Calculated properties

- orthorhombic HfPtSi in Pnma: PET-OMAD-S (machine-learned potential) unit cell volume (12 atoms) 189.4 Å³